Calculations on monoclinic Li$_{3}$Rh$_{2}$NpSe$_{6}$ in C2/m, No. 12 with r2SCAN yield a volume of 19.7 Å³ per atom.
Calculations on the (102) surface of CuHg2BS4 in I-4 (ending in S over CuHg2BS, from the bulk band edges) with HSE06 yield a surface electron affinity of 4.72 eV.
Calculations on monoclinic Zn$_{2}$GeSiN$_{4}$ in Pm, No. 6 with PBEsol yield a shear modulus (Hill average) of 90.77 GPa, a Young's modulus (Hill average) of 231.0 GPa, a Poisson's ratio (Hill average) of 0.273, a longitudinal speed of sound in a polycrystal of 7.313 km/s and a transverse speed of sound in a polycrystal of 4.088 km/s.
Calculations on Pd8GaTe2 in Immm with r2SCAN yield a field gradient Vzz (Ga) of 5.32 ×10²¹ V/m², a field gradient's asymmetry (Ga) of 0.67, a quadrupole coupling size (Ga) of 22.0 MHz, a highest NQR line (Ga) of 11.8 MHz, a field gradient Vzz (Te) of -2.40 ×10²¹ V/m² and a field gradient's asymmetry (Te) of 0.75.
Calculations on triclinic Y$_{3}$AuO$_{6}$ in P-1, No. 2 (evaluated at temperature T = 300 K) with r2SCAN yield a median free path (heat carriers) of 86 nm, a median speed (heat carriers) of 3.1 km/s and a median lifetime (heat carriers) of 24 ps.
Calculations on monoclinic Fe$_{2}$Pd$_{5}$ in C2/c, No. 15 with PET-OMat-S (machine-learned potential) yield a shear modulus (Hill average) of 49.93 GPa, a Young's modulus (Hill average) of 134.4 GPa, a Poisson's ratio (Hill average) of 0.345, a longitudinal speed of sound in a polycrystal of 4.498 km/s, a transverse speed of sound in a polycrystal of 2.186 km/s and an elastic Debye temperature of 299.1 K.
With r2SCAN, we obtain for tetragonal RbNa$_{3}$Li$_{12}$Si$_{4}$O$_{16}$ in I4/m, No. 87 a mean phonon frequency (Rb) of 99 cm-1, a mean phonon frequency (Na) of 173 cm-1, a mean phonon frequency (Li) of 436 cm-1, a mean phonon frequency (Si) of 588 cm-1 and a mean phonon frequency (O) of 461 cm-1.
Calculations on Ti2VO5 in C2/c with r²SCAN+U yield a bulk modulus of 189 GPa.
Calculations on rhombohedral NaYS$_{2}$(10-14) grown on 1:2 ordered perovskite Ba$_{3}$MgNb$_{2}$O$_{9}$(01-11) with r²SCAN+rVV10 yield a work of separation of 1.57 J/m², a shortest distance across of 2.41 Å and an interface dipole of 0.48 eV.
Calculations on the trigonal InAl$_{2}$NAs$_{2}$(11-20) surface in P3m1, No. 156 (7.7 Å thick) with r²SCAN+rVV10 yield a calculated smallest direct gap of 1.242 eV.
With HSE06, we obtain for PtPdGeSi in Pmn21 a density of states within about 0.2 eV of the Fermi level of 0.233 states/eV per atom.
Calculations on cubic Rb$_{2}$Cd$_{2}$(SO$_{4}$)$_{3}$ in P2$_{1}$3, No. 198 with r2SCAN yield a vibrational free energy (50 K) of 80 meV/atom, a vibrational free energy (100 K) of 76 meV/atom, a vibrational free energy (200 K) of 61 meV/atom, a vibrational free energy (298 K) of 39 meV/atom, a vibrational free energy (600 K) of -63 meV/atom and a vibrational free energy (1000 K) of -250 meV/atom.